DFT results

Calculations on hole-type charge carriers in cubic Ba2AlTaO6 (Fm-3m) with r2SCAN+SOC yield a Seebeck coefficient at 600 K (doping 1e+18 per cm³) of 819 μV/K, a Seebeck coefficient at 600 K (doping 1e+19 per cm³) of 621 μV/K, a Seebeck coefficient at 600 K (doping 1e+20 per cm³) of 423 μV/K and a Seebeck coefficient at 600 K (doping 1e+21 per cm³) of 228 μV/K.
With HSE06+SOC, we obtain for hole-type charge carriers in monoclinic ordered GeSe0.5S1.5 (Cm) a Seebeck coefficient at 600 K (doping 1e+18 per cm³) of 752 μV/K, a Seebeck coefficient at 600 K (doping 1e+19 per cm³) of 553 μV/K, a Seebeck coefficient at 600 K (doping 1e+20 per cm³) of 356 μV/K and a Seebeck coefficient at 600 K (doping 1e+21 per cm³) of 165 μV/K.
With r2SCAN+SOC, we obtain for hole-type charge carriers in monoclinic Mg3Hf2ZrN6 (C2/m) a Seebeck coefficient at 600 K (doping 1e+18 per cm³) of 703 μV/K, a Seebeck coefficient at 600 K (doping 1e+19 per cm³) of 505 μV/K, a Seebeck coefficient at 600 K (doping 1e+20 per cm³) of 313 μV/K and a Seebeck coefficient at 600 K (doping 1e+21 per cm³) of 139 μV/K.
With HSE06+SOC, we obtain for CB electrons in monoclinic OsSbSe (P21/c) a Seebeck coefficient at 600 K (doping 1e+18 per cm³) of -787 μV/K, a Seebeck coefficient at 600 K (doping 1e+19 per cm³) of -589 μV/K, a Seebeck coefficient at 600 K (doping 1e+20 per cm³) of -392 μV/K and a Seebeck coefficient at 600 K (doping 1e+21 per cm³) of -199 μV/K.
With r2SCAN+SOC, we obtain for electrons in YPtGe2 (Immm) (remark: The undoped crystal's own electrons and holes change the coefficient by 10 μV/K or more up to 10²¹ per cm³ at 300 K, up to 10²¹ at 600 K and up to 10²¹ at 900 K, and the second set's often at heavier doping and lower temperature too. Those values, of which some even have their sign reversed, hang on the overlap, and on giving electrons and holes the same relaxation time. HSE06 gives these bands no gap) a Seebeck coefficient at 600 K (doping 1e+18 per cm³) of 5 μV/K, a Seebeck coefficient at 600 K (doping 1e+19 per cm³) of 5 μV/K, a Seebeck coefficient at 600 K (doping 1e+20 per cm³) of 5 μV/K and a Seebeck coefficient at 600 K (doping 1e+21 per cm³) of 2 μV/K.
Calculations on CB electrons in tetragonal HgAl2Te4 (I-4) with HSE06+SOC yield a Seebeck coefficient at 600 K (doping 1e+18 per cm³) of -527 μV/K, a Seebeck coefficient at 600 K (doping 1e+19 per cm³) of -332 μV/K, a Seebeck coefficient at 600 K (doping 1e+20 per cm³) of -155 μV/K and a Seebeck coefficient at 600 K (doping 1e+21 per cm³) of -45 μV/K.
With HSE06+SOC, we obtain for CB electrons in cubic CdO2 a Seebeck coefficient at 600 K (doping 1e+18 per cm³) of -766 μV/K, a Seebeck coefficient at 600 K (doping 1e+19 per cm³) of -568 μV/K, a Seebeck coefficient at 600 K (doping 1e+20 per cm³) of -368 μV/K and a Seebeck coefficient at 600 K (doping 1e+21 per cm³) of -162 μV/K.
With r2SCAN+SOC, we obtain for CB electrons in monoclinic BaPd(SO4)2 (C2/m) a Seebeck coefficient at 600 K (doping 1e+18 per cm³) of -766 μV/K, a Seebeck coefficient at 600 K (doping 1e+19 per cm³) of -568 μV/K, a Seebeck coefficient at 600 K (doping 1e+20 per cm³) of -368 μV/K and a Seebeck coefficient at 600 K (doping 1e+21 per cm³) of -162 μV/K.
Calculations on holes in Cd(BH4)2 (P42nm) with HSE06+SOC yield a Seebeck coefficient at 600 K (doping 1e+18 per cm³) of 781 μV/K, a Seebeck coefficient at 600 K (doping 1e+19 per cm³) of 583 μV/K, a Seebeck coefficient at 600 K (doping 1e+20 per cm³) of 387 μV/K and a Seebeck coefficient at 600 K (doping 1e+21 per cm³) of 206 μV/K.
With r2SCAN+SOC, we obtain for hole-type charge carriers in orthorhombic BaCaZnSb2 (Cmc21) (remark: The undoped crystal's own electrons and holes change the coefficient by 10 μV/K or more up to 10¹⁸ per cm³ at 300 K, up to 10¹⁹ at 600 K and up to 10¹⁹ at 900 K, and the second set's often at heavier doping and lower temperature too. Those values, of which some even have their sign reversed, hang on the gap, and on giving electrons and holes the same relaxation time. r2SCAN usually makes a gap too narrow. HSE06 gives these bands a gap of 0.36 eV) a Seebeck coefficient at 600 K (doping 1e+18 per cm³) of 24 μV/K, a Seebeck coefficient at 600 K (doping 1e+19 per cm³) of 239 μV/K, a Seebeck coefficient at 600 K (doping 1e+20 per cm³) of 139 μV/K and a Seebeck coefficient at 600 K (doping 1e+21 per cm³) of 40 μV/K.
With r2SCAN+SOC, we obtain for hole-type charge carriers in hexagonal CaCuP (P63/mmc) (remark: The undoped crystal's own electrons and holes change the coefficient by 10 μV/K or more up to 10¹⁹ per cm³ at 300 K, up to 10²⁰ at 600 K and up to 10²⁰ at 900 K, and the second set's often at heavier doping and lower temperature too. Those values hang on the overlap, and on giving electrons and holes the same relaxation time. r2SCAN can close a real gap. HSE06 gives these bands a gap of 0.40 eV) a Seebeck coefficient at 600 K (doping 1e+18 per cm³) of 22 μV/K, a Seebeck coefficient at 600 K (doping 1e+19 per cm³) of 28 μV/K and a Seebeck coefficient at 600 K (doping 1e+20 per cm³) of 70 μV/K.
Calculations on CB electrons in orthorhombic CaGa2O4 (Ama2) with r2SCAN+SOC yield a Seebeck coefficient at 600 K (doping 1e+18 per cm³) of -460 μV/K, a Seebeck coefficient at 600 K (doping 1e+19 per cm³) of -266 μV/K and a Seebeck coefficient at 600 K (doping 1e+20 per cm³) of -101 μV/K.
Calculations on electrons in Ca5GeSe6 (C2/m) with HSE06+SOC yield a Seebeck coefficient at 600 K (doping 1e+18 per cm³) of -582 μV/K, a Seebeck coefficient at 600 K (doping 1e+19 per cm³) of -385 μV/K, a Seebeck coefficient at 600 K (doping 1e+20 per cm³) of -196 μV/K and a Seebeck coefficient at 600 K (doping 1e+21 per cm³) of -53 μV/K.
Calculations on holes in VOF3 (P21/c) with r2SCAN+SOC (remark: The holes are so heavy that they may hop rather than move in bands, which the calculation assumes) yield a Seebeck coefficient at 600 K (doping 1e+18 per cm³) of 869 μV/K, a Seebeck coefficient at 600 K (doping 1e+19 per cm³) of 670 μV/K, a Seebeck coefficient at 600 K (doping 1e+20 per cm³) of 472 μV/K and a Seebeck coefficient at 600 K (doping 1e+21 per cm³) of 274 μV/K.
Calculations on hole-type charge carriers in trigonal Bi4As2S3 (P-3m1) with r2SCAN+SOC (remark: The undoped crystal's own electrons and holes change the coefficient by 10 μV/K or more up to 10¹⁹ per cm³ at 300 K, up to 10²⁰ at 600 K and up to 10²⁰ at 900 K, and the second set's often at heavier doping and lower temperature too. Those values hang on the gap, and on giving electrons and holes the same relaxation time. r2SCAN usually makes a gap too narrow. HSE06 gives these bands a gap of 0.10 eV) yield a Seebeck coefficient at 600 K (doping 1e+19 per cm³) of 70 μV/K, a Seebeck coefficient at 600 K (doping 1e+20 per cm³) of 193 μV/K and a Seebeck coefficient at 600 K (doping 1e+21 per cm³) of 116 μV/K.
Calculations on hole-type charge carriers in orthorhombic BaNiO2 (Cmcm) with r2SCAN+U+SOC yield a Seebeck coefficient at 600 K (doping 1e+18 per cm³) of 741 μV/K, a Seebeck coefficient at 600 K (doping 1e+19 per cm³) of 543 μV/K, a Seebeck coefficient at 600 K (doping 1e+20 per cm³) of 346 μV/K and a Seebeck coefficient at 600 K (doping 1e+21 per cm³) of 158 μV/K.
Calculations on CB electrons in gamma-GaSe with HSE06+SOC yield a Seebeck coefficient at 600 K (doping 1e+18 per cm³) of -624 μV/K, a Seebeck coefficient at 600 K (doping 1e+19 per cm³) of -428 μV/K, a Seebeck coefficient at 600 K (doping 1e+20 per cm³) of -243 μV/K and a Seebeck coefficient at 600 K (doping 1e+21 per cm³) of -84 μV/K.
With HSE06+SOC, we obtain for CB electrons in tetragonal MgIn2Te4 (I-4) a Seebeck coefficient at 600 K (doping 1e+18 per cm³) of -436 μV/K, a Seebeck coefficient at 600 K (doping 1e+19 per cm³) of -262 μV/K, a Seebeck coefficient at 600 K (doping 1e+20 per cm³) of -166 μV/K and a Seebeck coefficient at 600 K (doping 1e+21 per cm³) of -88 μV/K.
Calculations on CB electrons in monoclinic RbBe2F5 (C2) with HSE06+SOC yield a Seebeck coefficient at 600 K (doping 1e+18 per cm³) of -514 μV/K, a Seebeck coefficient at 600 K (doping 1e+19 per cm³) of -318 μV/K and a Seebeck coefficient at 600 K (doping 1e+20 per cm³) of -139 μV/K.
Calculations on CB electrons in orthorhombic SiP (Cmc21) with r2SCAN+SOC yield a Seebeck coefficient at 600 K (doping 1e+18 per cm³) of -670 μV/K, a Seebeck coefficient at 600 K (doping 1e+19 per cm³) of -472 μV/K, a Seebeck coefficient at 600 K (doping 1e+20 per cm³) of -278 μV/K and a Seebeck coefficient at 600 K (doping 1e+21 per cm³) of -112 μV/K.
Calculations on CB electrons in cubic Tl2SnCl6 (Fm-3m) with r2SCAN+SOC yield a Seebeck coefficient at 600 K (doping 1e+18 per cm³) of -481 μV/K, a Seebeck coefficient at 600 K (doping 1e+19 per cm³) of -286 μV/K and a Seebeck coefficient at 600 K (doping 1e+20 per cm³) of -116 μV/K.
Calculations on CB electrons in monoclinic Ca5ZnO6 (C2/m) with r2SCAN+SOC yield a Seebeck coefficient at 600 K (doping 1e+18 per cm³) of -476 μV/K, a Seebeck coefficient at 600 K (doping 1e+19 per cm³) of -281 μV/K and a Seebeck coefficient at 600 K (doping 1e+20 per cm³) of -114 μV/K.
With r2SCAN+SOC, we obtain for holes in HoNiBi (F-43m) (remark: The undoped crystal's own electrons and holes change the coefficient by 10 μV/K or more up to 10¹⁸ per cm³ at 300 K, up to 10¹⁹ at 600 K and up to 10²⁰ at 900 K, and the second set's often at heavier doping and lower temperature too. Those values, of which some even have their sign reversed, hang on the gap, and on giving electrons and holes the same relaxation time. In the DFT code and without spin-orbit coupling, HSE06 gives these bands a gap of 0.30 eV) a Seebeck coefficient at 600 K (doping 1e+18 per cm³) of 18 μV/K, a Seebeck coefficient at 600 K (doping 1e+19 per cm³) of 131 μV/K, a Seebeck coefficient at 600 K (doping 1e+20 per cm³) of 158 μV/K and a Seebeck coefficient at 600 K (doping 1e+21 per cm³) of 53 μV/K.
With HSE06+SOC, we obtain for CB electrons in orthorhombic Sr2YAlS5 (Cmc21) a Seebeck coefficient at 600 K (doping 1e+18 per cm³) of -519 μV/K, a Seebeck coefficient at 600 K (doping 1e+19 per cm³) of -323 μV/K and a Seebeck coefficient at 600 K (doping 1e+20 per cm³) of -146 μV/K.
Calculations on hole-type charge carriers in orthorhombic Pb3O4 (Pbam) with r2SCAN+SOC yield a Seebeck coefficient at 600 K (doping 1e+18 per cm³) of 516 μV/K, a Seebeck coefficient at 600 K (doping 1e+19 per cm³) of 321 μV/K, a Seebeck coefficient at 600 K (doping 1e+20 per cm³) of 146 μV/K and a Seebeck coefficient at 600 K (doping 1e+21 per cm³) of 71 μV/K.
Calculations on hole-type charge carriers in orthorhombic Rb2LiPO4 (Cmc21) with HSE06+SOC (remark: The holes are so heavy that they may hop rather than move in bands, which the calculation assumes) yield a Seebeck coefficient at 600 K (doping 1e+18 per cm³) of 809 μV/K, a Seebeck coefficient at 600 K (doping 1e+19 per cm³) of 610 μV/K, a Seebeck coefficient at 600 K (doping 1e+20 per cm³) of 412 μV/K and a Seebeck coefficient at 600 K (doping 1e+21 per cm³) of 214 μV/K.
With r2SCAN+SOC, we obtain for hole-type charge carriers in monoclinic SrAgScTe3 (P21/m) (remark: The undoped crystal's own electrons and holes change the coefficient by 10 μV/K or more up to 10¹⁸ per cm³ at 600 K and up to 10¹⁹ at 900 K, and the second set's often at heavier doping and lower temperature too. Those values hang on the gap, and on giving electrons and holes the same relaxation time. r2SCAN usually makes a gap too narrow. HSE06 gives these bands a gap of 0.81 eV) a Seebeck coefficient at 600 K (doping 1e+18 per cm³) of 336 μV/K, a Seebeck coefficient at 600 K (doping 1e+19 per cm³) of 319 μV/K, a Seebeck coefficient at 600 K (doping 1e+20 per cm³) of 156 μV/K and a Seebeck coefficient at 600 K (doping 1e+21 per cm³) of 54 μV/K.
With r2SCAN+SOC, we obtain for CB electrons in pyrite-type SiN2 a Seebeck coefficient at 600 K (doping 1e+18 per cm³) of -730 μV/K, a Seebeck coefficient at 600 K (doping 1e+19 per cm³) of -532 μV/K, a Seebeck coefficient at 600 K (doping 1e+20 per cm³) of -336 μV/K and a Seebeck coefficient at 600 K (doping 1e+21 per cm³) of -157 μV/K.
With HSE06+SOC, we obtain for CB electrons in cubic AlF3 (Im-3) a Seebeck coefficient at 600 K (doping 1e+18 per cm³) of -506 μV/K, a Seebeck coefficient at 600 K (doping 1e+19 per cm³) of -310 μV/K and a Seebeck coefficient at 600 K (doping 1e+20 per cm³) of -133 μV/K.
Calculations on hole-type charge carriers in tetragonal CuAl3As2Se2 (P-4m2) with HSE06+SOC yield a Seebeck coefficient at 600 K (doping 1e+18 per cm³) of 648 μV/K, a Seebeck coefficient at 600 K (doping 1e+19 per cm³) of 450 μV/K, a Seebeck coefficient at 600 K (doping 1e+20 per cm³) of 263 μV/K and a Seebeck coefficient at 600 K (doping 1e+21 per cm³) of 112 μV/K.
With HSE06+SOC, we obtain for CB electrons in tetragonal Na4SnS4 (P-421c) a Seebeck coefficient at 600 K (doping 1e+18 per cm³) of -442 μV/K, a Seebeck coefficient at 600 K (doping 1e+19 per cm³) of -250 μV/K and a Seebeck coefficient at 600 K (doping 1e+20 per cm³) of -92 μV/K.
Calculations on hole-type charge carriers in trigonal SrAs2O6 (P-31m) with r2SCAN+SOC (remark: The holes are so heavy that they may hop rather than move in bands, which the calculation assumes) yield a Seebeck coefficient at 600 K (doping 1e+18 per cm³) of 886 μV/K, a Seebeck coefficient at 600 K (doping 1e+19 per cm³) of 688 μV/K, a Seebeck coefficient at 600 K (doping 1e+20 per cm³) of 489 μV/K and a Seebeck coefficient at 600 K (doping 1e+21 per cm³) of 290 μV/K.